Compound  Space group  Method  Cell volume [Å³]  Number of formula units Z  Volume per atom [Å³]
tetragonal Sc4MoAl3  I4/mmm  PET-OMat-S (machine-learned potential)  307.5  2  19.22